Crystal; Space group; Functional; Unit cell volume (16 atoms) [Å³]; Volume per atom [Å³]
Ga4P2AsSb; I-4; GFN1-xTB (tight binding); 388.0; 24.25